Computed values

Crystal & Space group & Functional & Refractive index for 589 nm light polarised normal to the c axis & n (E ∥ c, λ = 589 nm) \\
\hline
ZnAu2O4 & I41/amd, tetragonal & r2SCAN shifted to the HSE06 gap & 2.55 & 1.99 \\